DFT results

compound & symmetry & system & theory & remark & result \\
\hline
ordered Hf0.5Zr0.5O2 & Pc, #7 & strontium-for-hafnium substitution, ordered alloy phase & HSE06 & - & net spin moment (charge 0) 0 μB; net spin moment (charge -2) 0 μB \\
Sr3Al3Ge2 & Cmcm, #63 & - & r2SCAN & - & colour CIELAB (L*) 73; colour CIELAB (a*) 1; colour CIELAB (b*) -3; colour CIELAB (C*) 3 \\
LaY5Ag4 & P4/mmm & - & r2SCAN & metallic, and in good metals electrons carry most of the heat & bulk over shear modulus 2.04; longitudinal sound speed 3.75 km/s; transverse sound speed 2.04 km/s; mean sound speed 2.28 km/s; Debye temperature 228 K; minimum lattice thermal conductivity 0.49 W/(m K) \\
MgRh2Zn & Fm-3m & on the lattice of MgRh2Si & HSE06 & - & density of states within about 0.2 eV of the Fermi level 0.379 states/eV per atom; mean Fermi velocity 9.099 10⁵ m/s \\
Ca3Hf2NbN6 & C2/m, #12 & - & r2SCAN & - & unscreened plasma energy of free electrons 3.56 eV; least unscreened plasma energy over polarisations 3.45 eV; lowest plasmon 1.33 eV; width of clear window above plasmon 0.96 eV; sunlight absorbed by an opaque piece 64 %; daylight through a 10 nm film 78 % \\
V2GaC & R3m & - & PET-OMat-S (machine-learned potential) & - & lowest optical phonon at the zone centre (negative if imaginary) 128.2 cm⁻¹ \\
ZrPtAgIn & F-43m, #216 & - & r2SCAN & - & reflectance (450 nm) 46 %; reflectance (550 nm) 44 %; reflectance (633 nm) 47 %; reflectance (650 nm) 48 % \\
Cs2SeCl4 & I4/mmm, #139 & - & r2SCAN+rVV10 & - & energy above hull 58 meV/atom; cohesive energy 2.90 eV/atom; density 3.18 g/cm³ \\
BaSrAg2 & Amm2 & - & r2SCAN & - & colour CIELAB (L*) 77; colour CIELAB (a*) 3; colour CIELAB (b*) -2; colour CIELAB (C*) 4 \\
GaRhO3 & R-3, #148 & - & r2SCAN & - & hole mass (in the ab plane) 5.0 m_e; hole mass (along c) 11 m_e \\
MnPd4Sb & C2/m & - & r2SCAN & - & field gradient Vzz (Mn) 1.23 ×10²¹ V/m²; field gradient's asymmetry (Mn) 0.22; quadrupole coupling size (Mn) 9.79 MHz; highest NQR line (Mn) 2.91 MHz; field gradient Vzz (Sb) 3.73 ×10²¹ V/m²; field gradient's asymmetry (Sb) 0.39 \\
La2Pt2O7 & Fd-3m, #227 & - & r2SCAN & - & rms displacement along one axis at 298 K (La) 0.074 Å; rms displacement along one axis at 298 K (Pt) 0.050 Å; rms displacement along one axis at 298 K (O) 0.076 Å \\
CrB-type strontium monosilicide & - & - & linear response in r2SCAN & - & electron-phonon coupling λ 0.18 \\
TiMn2Al5 & I4/mmm & - & r2SCAN & metallic, and in good metals electrons carry most of the heat & bulk over shear modulus 1.18; longitudinal sound speed 7.56 km/s; transverse sound speed 4.77 km/s; mean sound speed 5.25 km/s; Debye temperature 640 K; minimum lattice thermal conductivity 1.6 W/(m K) \\
ordered Ga0.5Al0.5P & I-42d, #122 & phosphorus vacancy & r2SCAN with HSE06 band edges & further charges may be stable & emission width at 300 K (hole capture at charge -1) 0.40 eV \\
MgGaF6 & Fm-3m & - & r2SCAN & - & absorption of a small sphere in water (400 to 700 nm) 0.74 μm²/μm³; absorption of a small sphere in water (700 to 1350 nm) 8.6 μm²/μm³ \\